OsN₂ (osmium dinitride) [R3̄] by r²SCAN → unit cell volume (hexagonal axes, 72 atoms) 676.1 Å³
ordered Ba₀.₇₅Sr₀.₂₅Sn₂ [Pmn2₁] by HSE → unit cell volume (24 atoms) 862.9 Å³, volume per atom 35.95 Å³
CeHfO4 [C2/c] by r²SCAN → unit cell volume (Z = 4) 306.7 Å³
Cs₃LaNp₂Se₆ [C2/m] by r²SCAN+rVV10 → unit cell volume (24 atoms) 829.7 Å³
Ti₉Nb [P6̄m2] by r²SCAN → unit cell volume 174.1 Å³, number of atoms in the cell 10
CaSb [R3m] by r²SCAN → unit cell volume (hexagonal axes) 397.0 Å³, number of atoms in the cell 12
Ga₅AlAs₂Sb₄ [C2] by r²SCAN → unit cell volume (24 atoms) 642.4 Å³
Ba2Pt4SnBi3 [P-4m2] by r²SCAN+rVV10 → unit cell volume (Z = 1) 255.1 Å³
Hg₂SSe [I4̄2d] by Stillinger-Weber (force field) → unit cell volume 425.3 Å³, number of formula units Z 4, volume per atom 26.58 Å³
YAlO3 [Imma] by r²SCAN+D3(BJ) → unit cell volume (20 atoms) 200.4 Å³, volume per atom 10.02 Å³
BeZn₃S₄ [P4̄m2] by MACE-MPA-0+D3(BJ) (machine-learned potential) → unit cell volume 144.0 Å³, number of formula units Z 1, volume per atom 18.00 Å³
S (elemental sulfur) [C2/c] by HSE06+D3 → unit cell volume 216.5 Å³, number of atoms in the cell 8
C₂₀H₂₆FNO₂ [P1] by r²SCAN+rVV10 → unit cell volume (50 atoms) 430.5 Å³, volume per atom 8.610 Å³
Rb2TlGeBr5 [Cmc21] by r²SCAN+rVV10 → unit cell volume 1221 Å³, number of atoms in the cell 36
IrRhP₂S₂ [P2₁] by r²SCAN-L → unit cell volume (Z = 2) 184.5 Å³
Mg₂LuAs₂ [P3̄m1] by GGA-PBEsol → unit cell volume 106.1 Å³, number of atoms in the cell 5, volume per atom 21.22 Å³